Simulation summary

When RbNaBr6 [P2/m] is calculated with DFT-r2SCAN, the density is 3.48 g/cm³, the formation energy with respect to competing phases is 17 meV/atom and the cohesive energy per atom is 2.19 eV per atom.

When NaPt2Se3 [P-3m1, No. 164] is calculated with DFT-r2SCAN, the density is 7.83 g/cm³, the formation energy with respect to competing phases is -27 meV/atom and the cohesive energy per atom is 4.01 eV per atom.